Yb$_2$AsI (space group R$\bar{3}$m) by r2SCAN+rVV10 -> calculated E$_g$ (with SOC) 0.00 eV
Bi$_3$O$_2$S$_3$ (space group I4/mmm), F substitutional on O (F$_\text{O}$) by HSE06 (remark: further charges may be stable) -> donor level (+/0) above E$_v$ 0.84 eV, donor level (+/0) below E$_c$ 0.00 eV
KBaIrH$_6$ (space group F$\bar{4}$3m) by r2SCAN -> mean net atomic charge of K from Bader analysis 0.81 e, mean net atomic charge of Ba from Bader analysis 1.52 e, mean net atomic charge of Ir from Bader analysis 0.06 e, mean net atomic charge of H from Bader analysis -0.40 e
Sr4Se3S (space group R-3m), N on Se's site, site 6c at 0 0 0.25 by r2SCAN+rVV10 with HSE06 band edges -> emission FWHM at 300 K for electron capture in charge state 0 0.46 eV